[HSE06 hybrid DFT] BaTlO6I (space group #149): energy of formation = -1.1 eV per atom